Calculated properties

monoclinic La₆AlSe₅ in C2/m
functional: r²SCAN+rVV10
interband ε2 (0.5 eV): 20
interband ε2 (0.75 eV): 13
interband ε2 (1 eV): 15
interband ε2 (1.25 eV): 12
interband ε2 (1.5 eV): 7.9
interband ε2 (2 eV): 5.5

tetragonal CaCuAuSi₂ in I-4m2
functional: DFT-r2SCAN
interband ε2 (0.5 eV): 18
interband ε2 (0.75 eV): 24
interband ε2 (1 eV): 22
interband ε2 (1.25 eV): 13
interband ε2 (1.5 eV): 11
interband ε2 (2 eV): 7.5

orthorhombic Ag₃GeF₆ in Pnnm
functional: DFT-r2SCAN
interband ε2 (3 eV): 3.3
interband ε2 (5 eV): 1.3

tetragonal Y₂Pd₄InGe₃ in P-4m2
functional: DFT-r2SCAN
interband ε2 (3 eV): 7.4
interband ε2 (5 eV): 7.0

monoclinic Pd₈SiP₂ in C2/m
functional: DFT-r2SCAN
interband ε2 (3 eV): 11
interband ε2 (5 eV): 7.3

hexagonal PuNi₅ in P6/mmm
functional: DFT-r2SCAN
interband ε2 (3 eV): 14
interband ε2 (5 eV): 6.7

Ti3Nb3GeSi2 in P-62m
functional: DFT-r2SCAN
interband ε2 (3 eV): 14
interband ε2 (5 eV): 9.7

hexagonal Rh₂Te in P-62m
functional: DFT-r2SCAN
interband ε2 (0.5 eV): 33
interband ε2 (0.75 eV): 29
interband ε2 (1 eV): 26
interband ε2 (1.25 eV): 30
interband ε2 (1.5 eV): 38
interband ε2 (2 eV): 20

YbIrSi in Pnma
functional: DFT-r2SCAN
interband ε2 (0.5 eV): 58
interband ε2 (0.75 eV): 38
interband ε2 (1 eV): 28
interband ε2 (1.25 eV): 23
interband ε2 (1.5 eV): 20
interband ε2 (2 eV): 15

Ca2PtZn4Ga3 in P-4m2
functional: DFT-r2SCAN
interband ε2 (3 eV): 9.0
interband ε2 (5 eV): 6.0

hexagonal LaRh₃Zn₂ in P6/mmm
functional: DFT-r2SCAN
interband ε2 (0.5 eV): 45
interband ε2 (0.75 eV): 58
interband ε2 (1 eV): 54
interband ε2 (1.25 eV): 44
interband ε2 (1.5 eV): 30
interband ε2 (2 eV): 17

orthorhombic Ca₂ZnP in Amm2
functional: DFT-r2SCAN
interband ε2 (0.5 eV): 2.6
interband ε2 (0.75 eV): 2.2
interband ε2 (1 eV): 2.6
interband ε2 (1.25 eV): 3.7
interband ε2 (1.5 eV): 4.4
interband ε2 (2 eV): 9.2

ScFeCo2C in P4/mmm
functional: DFT-r2SCAN
interband ε2 (3 eV): 16
interband ε2 (5 eV): 8.1

hexagonal Ru₅Pt in P-62m
functional: DFT-r2SCAN
interband ε2 (0.5 eV): 259
interband ε2 (0.75 eV): 106
interband ε2 (1 eV): 65
interband ε2 (1.25 eV): 58
interband ε2 (1.5 eV): 54
interband ε2 (2 eV): 52

tetragonal Zr₂Ru₅AlSi₂ in P4/mbm
functional: DFT-r2SCAN
interband ε2 (0.5 eV): 22
interband ε2 (0.75 eV): 9.5
interband ε2 (1 eV): 9.5
interband ε2 (1.25 eV): 15
interband ε2 (1.5 eV): 23
interband ε2 (2 eV): 24

CaGa7 in C2/m
functional: DFT-r2SCAN
interband ε2 (0.5 eV): 105
interband ε2 (0.75 eV): 77
interband ε2 (1 eV): 58
interband ε2 (1.25 eV): 47
interband ε2 (1.5 eV): 47
interband ε2 (2 eV): 43